Calculated properties

## chalcopyrite CuBSe2, (110) surface, 7.4 Å thick film
TASK results
CBM depth below vacuum: 3.39 eV

## Sr2AgAs (Fm-3m)
DFT (r2SCAN) results
remark: without LO-TO splitting
highest phonon wavenumber at q = 0 (without LO–TO splitting): 124 cm-1

## CsMn2Br6 (C2/m)
r2SCAN+U+rVV10 results
energy above the convex hull: 81 meV per atom
D_calc: 3.73 g/cm3

## Zr3Pd4Bi2Sb2 (I-42m), conduction-band electrons
HSE06 with spin–orbit coupling results
S (600 K, doping 1e+18 cm⁻³): -612 uV/K
S (600 K, doping 1e+19 cm⁻³): -420 uV/K
S (600 K, doping 1e+20 cm⁻³): -242 uV/K
S (600 K, doping 1e+21 cm⁻³): -98 uV/K

## Cu2ZrTeSe2 (C2/m), hole transport
HSE06 with spin–orbit coupling results
S (600 K, doping 1e+18 cm⁻³): 472 uV/K
S (600 K, doping 1e+19 cm⁻³): 294 uV/K
S (600 K, doping 1e+20 cm⁻³): 109 uV/K

## LiSi2N3 (Cmc21)
DFT (r2SCAN) results
V_zz at the Li nucleus: -0.125 ×10²¹ V/m²
EFG asymmetry (Li): 0.98
magnitude of C_Q(Li): 0.121 MHz
max. NQR freq. (Li): 0.070 MHz
V_zz at the Si nucleus: -3.25 ×10²¹ V/m²
EFG asymmetry (Si): 0.11

## Al2TaNbO8 (P2)
DFT (r2SCAN) results
threshold energy for strong absorption (10 per micrometer): 4.246 eV
589 nm reflectivity: 14.68 %
real refractive index (589 nm): 2.242
imaginary part of the refractive index at 589 nm: 0.000
real refractive index (193 nm): 1.938
imaginary part of the refractive index at 193 nm: 1.223

## Y2MnCrO6 (P21/c), temperature: 300 K
r2SCAN+U results
upper cut-off frequency enclosing 50% of the integrated spectral thermal conductivity κ(ω): 78 cm-1
upper cut-off frequency enclosing 90% of the integrated spectral thermal conductivity κ(ω): 234 cm-1

## La2PtGa8 (P4/mmm)
DFT (r2SCAN) results
volume-specific absorption cross-section σ_abs/V of a small sphere in H₂O (400–700 nm): 14 μm²/μm³
volume-specific absorption cross-section σ_abs/V of a small sphere in H₂O (700–1350 nm): 3.9 μm²/μm³

## HfSeTe (Cm), isolated sheet, 2L
rVV10 results
cleaving energy: 0.40 J m⁻²

## ordered W0.75Mo0.25S2 (P-6m2), (0001) surface, terminated by S over Mo, from the bulk band edges
r2SCAN+rVV10 results
surface ionization potential (IP): 5.35 eV

## Na2NbBr6 (R-3)
r2SCAN+rVV10 results
formation energy from the elements: -1.34 eV/atom

## Ir3Si4 (Pnma), (011) surface, terminated by Si over Si
DFT (r2SCAN) results
surface energy σ: 1.57 J m⁻²

## α-KHoW2O8
DFT (r2SCAN) results
formation energy from the elements: -2.79 eV/atom

## K2PtS2 (Immm)
DFT (r2SCAN) results
spin-orbit-corrected cohesive energy E_coh: 3.65 eV/atom

## t-BaSnF4
r2SCAN+rVV10 results
average electron effective mass: 0.66 m_0

## AlAsSiSe (P3m1), +2% uniaxial strain along [11-20], other dimensions held
optB88-vdW results
wavenumber of the lowest-lying optical phonon at the Brillouin zone centre (negative if imaginary): 67.75 cm-1

## BaGeSi (Pmmm)
DFT (r2SCAN) results
electronic density of states at the Fermi level N(E_F): 0.35 per eV per atom

## Hf2VTe4 (C2/m)
r2SCAN+rVV10 results
electronic density of states N(E_F) with SO coupling: 0.37 per eV per atom

## PbGeTe2 (R-3m)
r2SCAN+rVV10 results
energy above the convex hull: 50 meV per atom
crystal binding energy relative to isolated atoms: 3.27 eV/atom
D_calc: 7.38 g/cm3
formation energy E_f calculated with spin–orbit coupling (SOC): -0.184 eV/atom

## LaNiGeSi (Cmcm)
DFT (r2SCAN) results
colour parameter L*: 74
redness (a*): 1
b* value: 3
CIE 1976 a,b chroma: 3

## CsZnRuF6 (Imma)
r2SCAN shifted to the HSE06 gap results
calculated absorption onset relative to the band gap: 0.31 eV
direct-transition absorption onset at α = 10 × 10⁴ cm⁻¹: 4.23 eV
direct absorption coefficient at 589 nm: 0.00 per μm
ideal solar cell efficiency for a 0.5 μm thick absorber with direct absorption only: 1.5 %

## Ta2Ni9Ge (P4/mmm)
DFT (r2SCAN) results
μ_0M_s: 0.054 T
P(E_F): 20 %

## ordered K1.5Li0.5Se (Ibam)
r2SCAN+rVV10 results
electron effective mass along a: 0.30 m_0
effective electron mass in the b direction: 0.34 m_0
c-axis electron effective mass: 0.36 m_0

## C2H3AuClN (P21/m), pressure: 0.5 GPa
rVV10 results
wavenumber of the lowest-lying optical phonon at the Brillouin zone centre (negative if imaginary): 25.53 cm-1

## Ba2ZrPbO6 (Fm-3m), under uniaxial strain of -1% in the [111] direction
WC results
atomic volume: 15.0 A^3/atom

## HfZrFeSi2 (C2/m)
DFT (r2SCAN) results
C46: 1.2 GPa

## TaRhPd6 (I4/mmm)
DFT (r2SCAN) results
atomic volume: 14.9 A^3/atom

## Ca2Ni3Zn (P63/mmc)
DFT (r2SCAN) results
Drude plasma frequency: 2.99 eV
root mean square (RMS) electron velocity on the Fermi surface: 3.03 ×10⁵ m/s
ρ·λ: 18.1 ×10⁻¹⁶ Ω m²
minimum plasma energy ħω_p: 2.82 eV
ω_p,max: 3.31 eV
product of bulk resistivity and mean free path (ρ_0λ) along the optimal axis: 16.0 ×10⁻¹⁶ Ω m²

## ScTaFe4 (F-43m), substitutional Nb impurity at the Ta site (Nb_Ta), site fraction 1/4
HISS results
density of states within about 0.4 eV of the Fermi energy: 0.286 states/eV per atom
spin polarisation near the Fermi level: 68.57 %
total spin moment per cell: 32 Bohr magnetons
maximum site-projected spin moment: 3.026 Bohr magnetons

## LaBiO2I2 (P4mm)
r2SCAN+D4 results
net magnetic moment μ: 0.00 Bohr magnetons per atom

## NbV6Sn6 (P6/mmm)
DFT (r2SCAN) results
μ_0M_s: 0.054 T
P(E_F): 25 %